{"compound": "V3OsB4", "space_group": "Pmm2", "method": "PBE", "volume of the unit cell [Å³]": 74.64, "number of atoms in the cell": 8, "volume per atom [Å³]": 9.330}
{"compound": "Hf2Ni2Ga", "space_group": "Cmmm", "method": "r²SCAN", "unit cell volume (Z = 2) [Å³]": 159.1}
{"compound": "monoclinic Ag6SeS2", "space_group": "C2/m", "method": "r²SCAN", "cell volume (Z = 2) [Å³]": 422.1}
{"compound": "orthorhombic Ti2CuB2", "space_group": "Cmmm", "method": "PET-OMAD-S (machine-learned potential)", "volume of the conventional unit cell (10 atoms) [Å³]": 105.8}